DFT results

MgIn2N2 (R-3m)
functional: evGW0 from r²SCAN
least direct gap by evGW0: 1.09 eV

tetragonal Sr2TiSnN4 (I-4)
functional: evGW0 from r²SCAN
least direct gap by evGW0: 3.80 eV

InGeAsO6 (P312)
functional: evGW0 from r²SCAN
least direct gap by evGW0: 4.95 eV